Calculated properties

## MnNb on amorphous Al2O3
r²SCAN with HSE06 band edges results
remark: a learned potential made the glass; doubtful
φ_Bp: 4.453 eV

## ML PbI₂ on a Mo(110) electrode
r²SCAN+rVV10 with HSE06 band edges results
remark: the sheet didn't stay whole; this method failed a lab check: a barrier's change between two contacts, against spectra
φ_Bp: 1.657 eV

## amorphous HfO₂–CrNi interface
r²SCAN with HSE06 band edges results
remark: a learned potential made the glass; doubtful
φ_Bp: 3.666 eV

## amorphous HfO₂–Mg₃Ta interface
r²SCAN with HSE06 band edges results
remark: a learned potential made the glass; doubtful
φ_Bp: 4.61 eV

## amorphous In₂Ti₂O₇ gate dielectric on 4H-SiC
r²SCAN with hybrid band edges results
remark: a learned potential made the glass
band offset VBM(semiconductor) − VBM(insulator): 2.097 eV

## amorphous Ba₀.₇Si₀.₃O₁.₃ gate dielectric on GaN
r²SCAN with hybrid band edges results
remark: a learned potential made the glass
band offset VBM(semiconductor) − VBM(insulator): 0.719 eV

## amorphous HfO₂–crystalline Hf₃ZrC₄ interface, with 4.5 O/nm² at the interface
r²SCAN with HSE06 band edges results
remark: a learned potential made the glass; doubtful
φ_Bp: 4.561 eV

## Ru3W on amorphous SiO2
r²SCAN with HSE06 band edges results
remark: a learned potential made the glass; doubtful
φ_Bp: 5.02 eV

## amorphous HfO₂–CdRu interface
r²SCAN with HSE06 band edges results
remark: a learned potential made the glass; doubtful
φ_Bp: 4.13 eV

## amorphous HfO₂–In₃Pd interface
r²SCAN with HSE06 band edges results
remark: a learned potential made the glass; doubtful
φ_Bp: 3.804 eV

## amorphous Al₂O₃–crystalline TiZr interface, with 2 O/nm² at the interface
r²SCAN with HSE06 band edges results
remark: a learned potential made the glass; doubtful
φ_Bp: 4.609 eV

## ML BiOI on a Ta(100) electrode
r²SCAN+rVV10 with HSE06 band edges results
remark: the sheet didn't stay whole; this method failed a lab check: a barrier's change between two contacts, against spectra
φ_Bp: 2.241 eV